Calculated properties

Within r2SCAN, monoclinic zinc mercury selenide (ZnHg3Se4) (Cm, no. 8) is found to have an average distance between Zn and its 4 nearest neighbours of 2.499 Å and an average distance between Hg and its 4 nearest neighbours of 2.668 Å.